{"formula": "hexagonal BiAgBa", "sg": "P6_3/mmc", "xc": "r2SCAN+rVV10", "specific heat c at T = 300 K [J g⁻¹ K⁻¹]": 0.165}
{"formula": "orthorhombic ZrSrO3", "sg": "Pnma", "xc": "DFT-r2SCAN", "specific heat c at T = 300 K [J g⁻¹ K⁻¹]": 0.458}
{"formula": "wurtzite AlN", "sg": "P6_3mc", "xc": "DFT-r2SCAN", "specific heat c at T = 300 K [J g⁻¹ K⁻¹]": 0.734}
{"formula": "tetragonal GaInCu2Se4", "sg": "I-4", "xc": "DFT-r2SCAN", "specific heat c at T = 300 K [J g⁻¹ K⁻¹]": 0.306}
{"formula": "dolomite-type SrSnB2O6", "xc": "DFT-r2SCAN", "specific heat c at T = 300 K [J g⁻¹ K⁻¹]": 0.496}
{"formula": "rhombohedral SnGe7Te8", "sg": "R3m", "xc": "r2SCAN+rVV10", "specific heat c at T = 300 K [J g⁻¹ K⁻¹]": 0.240}